rhombohedral ordered In$_{0.5}$Al$_{0.5}$P$_{0.25}$As$_{0.75}$ (R3m, No. 160) by LDA => unit cell volume (hexagonal axes) 587.6 Å³, number of atoms in the cell 24
orthorhombic zirconium tantalum tungsten carbide (ZrTa$_{2}$WC$_{4}$) (Cmmm, No. 65) by r2SCAN => volume of the unit cell (16 atoms) 180.6 Å³, volume per atom 11.29 Å³
orthorhombic TaNb$_{3}$Ni$_{12}$ intermetallic (Immm, No. 71) by r2SCAN => unit cell volume 385.5 Å³, number of formula units Z 2
trigonal Ge$_{2}$S$_{2}$TeZn (P3m1, No. 156) by PBEsol => conventional cell volume (6 atoms) 127.2 Å³
rhombohedral TaTiV$_{3}$W intermetallic (R3m, No. 160) by HSE12s => unit cell volume (hexagonal axes) 271.9 Å³, number of formula units Z 3
rhombohedral Zn$_{3}$AlGa$_{4}$ intermetallic (R$\bar{3}$m, No. 166) by HISS => volume of the conventional unit cell (hexagonal axes, Z = 3) 404.0 Å³, volume per atom 16.83 Å³
monoclinic silver lead mercury oxide (Ag$_{4}$PbHgO$_{4}$) (C2, No. 5) by r2SCAN+rVV10 => unit cell volume 329.8 Å³, number of atoms in the cell 20, volume per atom 16.49 Å³
monoclinic barium bismuth iodide (Ba$_{4}$BiI$_{3}$) (P2/c, No. 13) by r2SCAN+rVV10 => cell volume (16 atoms) 690.7 Å³, volume per atom 43.17 Å³
Ba2SrWO6 (P21/c) by r2SCAN => volume of the conventional unit cell 317.0 Å³, number of atoms in the cell 20
CrTiAs2 (P-3m1) by r2SCAN => conventional cell volume 68.34 Å³, number of formula units Z 1
tetragonal potassium gold sulfide (KAuS$_{2}$) (P4/mbm, No. 127) by HSE06 => volume of the conventional unit cell 203.8 Å³, number of atoms in the cell 8
face-centered cubic Cu by PBE => volume of the unit cell (4 atoms) 47.76 Å³
L10 FeNi (P4/mmm, No. 123) by MEAM (force field) => unit cell volume (Z = 1) 23.02 Å³
tetragonal lead tin carbide (PbSnC$_{2}$) (P$\bar{4}$m2, No. 115) by PBEsol => unit cell volume 67.91 Å³, number of atoms in the cell 4, volume per atom 16.98 Å³
rhombohedral sodium gallium indium bromide (NaGaIn$_{2}$Br$_{6}$) (R$\bar{3}$, No. 148) by LDA => cell volume V (hexagonal axes) 837.7 Å³, number of formula units Z 3, volume per atom 27.92 Å³
Fe5CoPd4 (Cmmm) by SevenNet-l3i5 (machine-learned potential) => volume of the conventional unit cell (20 atoms) 269.1 Å³
tetragonal RuIrCuPt intermetallic (P4mm, No. 99) by PBEsol => cell volume 54.00 Å³, number of formula units Z 1
trigonal HfS$_{5}$SeSn$_{2}$ (P3m1, No. 156) by rVV10 => conventional cell volume 215.3 Å³, number of atoms in the cell 9, volume per atom 23.92 Å³
cubic AuZn$_{2}$ intermetallic (Fm$\bar{3}$m, No. 225) by PBE+D3 => unit cell volume (12 atoms) 217.7 Å³, volume per atom 18.15 Å³
rhombohedral radium nitride (Ra$_{2}$N) (R$\bar{3}$m, No. 166) by r2SCAN+rVV10 => unit cell volume (hexagonal axes, 9 atoms) 342.7 Å³
tetragonal SrZnIn$_{2}$Sn intermetallic (I4mm, No. 107) by r2SCAN => unit cell volume 265.9 Å³, number of formula units Z 2
orthorhombic potassium thorium fluoride (K$_{5}$Th$_{2}$F$_{13}$) (Amm2, No. 38) by r2SCAN => unit cell volume 652.0 Å³, number of formula units Z 2, volume per atom 16.30 Å³
monoclinic Al$_{3}$S$_{2}$Se$_{2}$ (C2/m, No. 12) by PBEsol => unit cell volume 261.1 Å³, number of formula units Z 2
vacancy-ordered double perovskite Cs$_{2}$HfI$_{6}$ by LDA => unit cell volume 1407 Å³, number of atoms in the cell 36
monoclinic CdMg$_{3}$S$_{3}$Se$_{2}$Zn (Cm, No. 8) by PET-OMAD-S (machine-learned potential) => volume of the unit cell 471.1 Å³, number of formula units Z 2, volume per atom 23.55 Å³
tetragonal silver indium nitride (AgIn$_{2}$N) (P4/mmm, No. 123) by PBEsol => unit cell volume (4 atoms) 95.47 Å³
triclinic bismuth ruthenium oxide (Bi$_{6}$RuO$_{12}$) (P$\bar{1}$, No. 2) by r2SCAN => unit cell volume (Z = 1) 284.8 Å³
tetragonal O$_{4}$SiZn$_{2}$ (I$\bar{4}$2m, No. 121) by rigid-ion Morse (force field) => conventional cell volume 172.6 Å³, number of atoms in the cell 14
trigonal Au$_{3}$CsSi$_{2}$SnTe$_{6}$ (P3, No. 143) by r2SCAN+rVV10 => conventional cell volume 438.0 Å³, number of atoms in the cell 13
tetragonal ruthenium nickel silicide (RuNi$_{2}$Si$_{3}$) (P$\bar{4}$m2, No. 115) by PBEsol => conventional cell volume 79.21 Å³, number of atoms in the cell 6, volume per atom 13.20 Å³
NbTa2VC4 (P4/mmm) by r2SCAN => unit-cell volume (Z = 1) 85.68 Å³
Ta3N5 (Cmcm) by PBEsol => volume of the conventional unit cell 406.7 Å³, number of formula units Z 4